DFT results

crystal	functional	remark	interface separation energy [J m⁻²]
Cu3Au(111)/In6WO12(0001) interface	r2SCAN+rVV10	this method failed a lab check: work of separation	1.07